Simulation summary

At the DFT (r2SCAN) level, ScNi (Pnma) shows a cell volume V (Z = 4) of 130.4 Å³ and a volume per atom of 16.30 Å³.
At the PET-MAD-S 1.6 (machine-learned potential) level, Fr₂KYBr₆ (Fm3̄m) shows a cell volume V (Z = 4) of 1662 Å³.